formula	space group	case	theory	remark	defect formation enthalpy ΔH_f [eV]
CsBiSiS4	P21/c	neutral Si vacancy, Si-rich	r2SCAN meta-GGA	-	3.72
Ca2Pt3CuAl4	P-4m2	neutral Al-on-Pt antisite (4-fold site), 30-atom cell, from the pure elements	DFT (PBEsol)	doubtful: it relaxed to a cell whose proportions differ from the given one's by over 8%	1.71
Y3Sc4N7	Immm	neutral V_N center (site 2 of 4), pure-element reservoirs, 28-atom supercell	rSCAN	doubtful: it includes the strain energy of another functional's geometry	3.88
ordered Hf0.875Ti0.125O2	P1	neutral V_Hf center, under Hf-rich growth conditions, 1a site at x = 0.97, y = 0.99, z = 0.49	r2SCAN meta-GGA	-	15.07
Ca2RhPd3Ge4	P-4m2	neutral Pd vacancy (4-fold site), 40-atom cell, from the pure elements	DFT (PBEsol)	-	1.87
LaZrPd6	P4/mmm	neutral V_Pd center (next to 4 La and 8 Pd), pure-element reservoirs, 32-atom supercell	r2SCAN+SOC	doubtful: it includes the strain energy of another functional's geometry	1.30
K4HClBr2	P2/m	neutral V_Br center (site 2 of 2), pure-element reservoirs, 32-atom supercell	MACE-MPA-0+D3(BJ) (machine-learned potential)	-	4.70
CdZn7S7Se	Pm	neutral S vacancy (site 7 of 7), 32-atom cell, from the pure elements	r2SCAN meta-GGA	-	3.98